First-principles data

Pd6Se7Cl (Pm), far pair / HSE06 / electronic density of states near the Fermi level (within about 0.4 eV) 0.398 states/eV per atom
Sr6CaZrB6O18 (R-3), holmium atom occupying a calcium lattice site / HSE06 (remark: further charges may be stable; 4f levels left out) / (+/0) defect level above the top of the valence band 5.28 eV / (+/0) defect level below the bottom of the conduction band 0.80 eV
AlAu3Sc4 (R-3m) / r2SCAN / lightness (L*) 73 / a* coordinate in CIELAB color space 1 / colour coordinate b* 2 / chroma C* 2
ordered Hg0.5Zn0.5O (R-3m), -2.4% equibiaxial strain in (10-10) / PBEsol (remark: doubtful: a label or description may not fit the structure that was computed) / theoretical lowest direct bandgap 0.971 eV
C15H10BrFO (P-1) / r2SCAN+rVV10 shifted to the HSE06 gap / refractive index at 589 nm in a direction 17° from the b axis 1.61 / refractive index for 589 nm light polarised at an angle of 21° to the a-axis 1.93 / RI at 589 nm (31° from the c axis) 2.43
MnZn4Te5 (Cm) / r2SCAN+rVV10 / electron occupation of the 5p subshell per tellurium atom 5.0 / occupied Te 5p band center relative to the valence band maximum -2.42 eV
Mo2InGaO8 (Imm2) / HSE06 / magnetic moment 0.2 μB/atom
Mg2AgF5 (Cmcm) / r2SCAN / bulk/shear modulus ratio 2.53 / longitudinal sound velocity 5.26 km s⁻¹ / vt 2.68 km s⁻¹ / average sound speed v_avg 3.00 km s⁻¹ / ΘD 386 K / minimum lattice thermal conductivity κ_min 1.1 W m⁻¹ K⁻¹
La2Rh3Ge5 (Ibam) / r2SCAN / EFG Vzz (La) -2.31 ×10²¹ V/m² / (Vxx − Vyy)/Vzz at the La site 0.63 / size of the La NMR quadrupolar coupling CQ 11.5 MHz / frequency of the uppermost La NQR line 2.36 MHz
AgRu5Sc6 (Immm) / r2SCAN (remark: metallic, and in good metals electrons carry most of the heat) / electron thermal conductivity ke at 300 K (WF law) 87 W m⁻¹ K⁻¹ / bulk/shear modulus ratio 2.44 / longitudinal sound velocity 5.44 km s⁻¹ / vt 2.80 km s⁻¹ / average sound speed v_avg 3.14 km s⁻¹ / ΘD 365 K / minimum lattice thermal conductivity κ_min 0.94 W m⁻¹ K⁻¹
SnCuCoSc (F-43m), iron atom occupying a copper lattice site, site fraction 1/8 / HSE06 / electronic density of states near the Fermi level (within about 0.4 eV) 0.434 states/eV per atom
LaAgSe2 (Cc) / r2SCAN+rVV10 / theoretical energy band gap 1.5 eV
Mn2EuCa3O8 (P4mm) / r2SCAN+U / average partial charge on calcium by Bader partitioning 1.59 e / average partial charge on europium by Bader partitioning 1.90 e / average partial charge on manganese by Bader partitioning 1.94 e / average partial charge on oxygen by Bader partitioning -1.32 e
Ir7Nd2 (R-3m) / r2SCAN / ε″ (interband, 0.5 eV) 140 / ε″ (interband, 0.75 eV) 70 / ε″ (interband, 1 eV) 53 / ε″ (interband, 1.25 eV) 45 / ε″ (interband, 1.5 eV) 42 / ε″ (interband, 2 eV) 31
FeS (Cmme), at 600 K / r2SCAN+rVV10 / κL ∥ a (within one 100 nm grain) 5.9 W m⁻¹ K⁻¹ / κL along b in a single 100 nm grain 6.3 W m⁻¹ K⁻¹ / lattice thermal conductivity along the c axis within a single 100 nm grain 0.72 W m⁻¹ K⁻¹
HfZn6O8 (Fm-3m) / HSE06 / lowest optical phonon frequency at Γ (imaginary shown as negative) 42.74 1/cm
ordered Ga0.5Al0.5Se (P-6m2) / LDA / theoretical lowest direct bandgap 1.271 eV
Na4Ce3MnS8 (R-3m) / r2SCAN / heat of formation -1.8 eV atom⁻¹
Sn2AgPtSr2 (Pmc21) / r2SCAN / product of resistivity and electron mean free path along the least favourable axis 35.3 ×10⁻¹⁶ Ω m²
SnBa2Sb2 (Cmc21) / r2SCAN+rVV10 / dE_g/dP -24.5 meV/GPa / theoretical dE_g/d ln V 0.77 eV / theoretical V(∂Eg^dir/∂V) -0.69 eV / bulk modulus B 31.4 GPa
Ge6SSeTe4 (Pm), neutral selenium interstitial, pure-element reservoirs, 24-atom supercell / r2SCAN+SOC (remark: doubtful: it includes the strain energy of another functional's geometry) / formation energy E_f 1.2 eV
Bi2Po5 (R-3m), (0001) surface / r2SCAN+D4 / electron work function 4.4 eV
ordered CdTe0.25Se0.75 (Pmm2), bismuth atom occupying a tellurium lattice site / the study of a defect (r2SCAN+rVV10, along one configuration coordinate) / FWHM of the defect emission band at 300 K 0.26 eV / total Huang-Rhys (HR) factor of the defect centre 14.3
Cd2K11Sb5 (P-1) / r2SCAN+rVV10 shifted to the HSE06 gap / RI (long-wavelength limit) 2.63 / ε∞ 6.92 / real refractive index (589 nm) 3.26 / Δn (long-wavelength limit) 0.262 / birefringence at a wavelength of 589 nm 0.402 / photon energy at which the direct absorption coefficient reaches 1 μm⁻¹ 1.34 eV